Simulation summary

Formula	Symmetry	Functional	Main component V_zz of the EFG tensor at Ta [×10²¹ V/m²]	Quadrupole asymmetry parameter for tantalum	Size of the Ta NMR quadrupolar coupling C_Q [MHz]	Maximum tantalum nuclear quadrupole resonance (NQR) frequency [MHz]
TaBi3O7	C222_1	r2SCAN meta-GGA	3.94	0.95	302	58.4